Simulation summary

r²SCAN+rVV10 with HSE06 band edges predicts that the interface between Mo(110) and SrF₂(110) (fluorite structure) has a Φ_Bn of 2.91 eV. r²SCAN+rVV10 with HSE06 band edges gives P63/mmc Ho(10-10) on Pnma Ba3GeO(010) (remark: this method failed a lab check: a barrier's change between two metals on one substrate; 4f levels left out) a Φ_Bn of 0.39 eV and a Φ_Bp of 0.19 eV. r²SCAN+rVV10 with HSE06 band edges gives the Fd3̄m LaNi₂(110)/Pnma GdGaO₃(100) interface (remark: this method failed a lab check: a barrier's change between two metals on one substrate; 4f levels left out) a Φ_Bn of 2.03 eV and a Φ_Bp of 3.79 eV. r²SCAN with HSE06 band edges gives the BePd/Ga₂AsSb(001) contact (remark: this method failed its lab check) a Φ_Bn of 0.14 eV and a Φ_Bp of 0.28 eV. r²SCAN+rVV10 with HSE06 band edges gives the Pm3̄m SrHg(100)/R3̄m Ba₂NF(101̄4) interface (remark: this method failed a lab check: a barrier's change between two metals on one substrate) a Φ_Bn of 0.779 eV and a Φ_Bp of 1.06 eV. r²SCAN+rVV10 with HSE06 band edges gives the I4/mmm In(110)/Pnma Li₃PO₄(100) interface (remark: this method failed a lab check: a barrier's change between two metals on one substrate) a Φ_Bn of 3.92 eV and a Φ_Bp of 4.04 eV. r²SCAN+rVV10 with HSE06 band edges gives Aem2 Ta3S2(010) on Fm-3m LiBr(100) (remark: this method failed a lab check: a barrier's change between two metals on one substrate) a Φ_Bn of 4.08 eV and a Φ_Bp of 2.06 eV. r²SCAN+rVV10 with HSE06 band edges predicts that Pd(001) on CuAlO2(01−12) (delafossite structure) has a Φ_Bn of 2.05 eV. r²SCAN+rVV10 with HSE06 band edges gives the P4₂/mnm IrO₂(100)/Cc Ga₂Se₃(010) interface (remark: this method failed a lab check: a barrier's change between two metals on one substrate) a Φ_Bn of 1.40 eV and a Φ_Bp of 0.660 eV. r²SCAN with HSE06 band edges predicts that the HfSi/AlGaAs₂(110) contact (remark: this method failed a lab check: a barrier's change between two contacts on one III–V crystal; this method failed a lab check: a barrier's change between two nitrides or other such compounds on Si or Ge) has a Φ_Bn of 0.76 eV and a Φ_Bp of 0.98 eV. r2SCAN predicts that C49-TiSi₂(010) contact on Si₀.₅Ge₀.₅(001) with In at the Ge or Si site of the interface (1.62 x 10^14 cm^-2) (remark: a nearly equal site gives another shift; the Fermi level reaches a band edge; an idealized interface; this method failed its lab check) has an electron barrier height of 0.58 eV and a p-type SBH of 0.01 eV. r²SCAN with HSE06 band edges gives ScZn on c-BN(110) (remark: this method failed its lab check) a Φ_Bn of 3.26 eV and a Φ_Bp of 2.53 eV. r²SCAN+rVV10 with HSE06 band edges predicts that the P3̄m1 PtSe₂(0001)/P4̄m2 AlInAs₂(100) [zincblende (110)] interface (remark: this method failed a lab check: a barrier's change between two metals on one substrate) has a Φ_Bn of 0.85 eV and a Φ_Bp of 0.55 eV. r²SCAN+rVV10 with HSE06 band edges gives P-6m2 NbN(10-10) on I4/mmm XeF2(101) (remark: this method failed a lab check: a barrier's change between two metals on one substrate) a Φ_Bn of 1.04 eV and a Φ_Bp of 2.84 eV. r²SCAN with HSE06 band edges gives Er3Si5 on ZnTe(001) (remark: this method failed a lab check: a barrier's change between two contacts on one III–V crystal; this method failed a lab check: a barrier's change between two nitrides or other such compounds on Si or Ge; 4f levels left out) a Φ_Bn of 0.807 eV and a Φ_Bp of 1.15 eV. r²SCAN+rVV10 with HSE06 band edges predicts that the I4/mmm Mn₂Au(110)/Ibam SiS₂(010) interface (remark: this method failed a lab check: a barrier's change between two metals on one substrate) has a Φ_Bn of 1.26 eV and a Φ_Bp of 2.61 eV. r²SCAN+rVV10 with HSE06 band edges predicts that the interface between Cr(110) and La₂SiO₅(1̄01) (X1 oxyorthosilicate structure) has a Φ_Bn of 2.05 eV. r²SCAN+rVV10 with HSE06 band edges gives the P3̄m1 Sb₂Te(0001)/Pnma Ca₃SiO(110) interface (remark: this method failed a lab check: a barrier's change between two metals on one substrate) a Φ_Bn of 0.92 eV and a Φ_Bp of -0.37 eV. r²SCAN+rVV10 with HSE06 band edges predicts that P63/mmc Sm(0001) on Pnma LaAsTe(101) (remark: this method failed a lab check: a barrier's change between two metals on one substrate; 4f levels left out) has a Φ_Bn of 0.0573 eV and a Φ_Bp of 0.398 eV. r²SCAN with HSE06 band edges predicts that the RhO₂/Ge(110) contact (remark: this method failed its lab check) has a Φ_Bn of 0.81 eV and a Φ_Bp of -0.16 eV. r²SCAN+rVV10 with HSE06 band edges gives P63/mmc Be(10-11) on I41/amd TaBO4(100) (remark: this method failed a lab check: a barrier's change between two metals on one substrate) a Φ_Bn of 1.00 eV and a Φ_Bp of 4.29 eV. r²SCAN+rVV10 with HSE06 band edges predicts that the Pm3̄m CuAu₃(111)/P6₃/mmc WS₂(0001) interface (remark: this method failed a lab check: a barrier's change between two metals on one substrate) has a Φ_Bn of 0.69 eV and a Φ_Bp of 0.81 eV. r²SCAN+rVV10 with HSE06 band edges predicts that P63/mmc Ta3AlC2(0001) on Fd-3m CoCr2O4(111) (remark: this method failed a lab check: a barrier's change between two metals on one substrate) has a Φ_Bn of 1.72 eV and a Φ_Bp of 2.13 eV. r²SCAN+rVV10 with HSE06 band edges gives the Pm3̄m RuAl(100)/P4₂/mnm SnO₂(110) interface (remark: this method failed a lab check: a barrier's change between two metals on one substrate) a Φ_Bn of -0.148 eV and a Φ_Bp of 3.00 eV.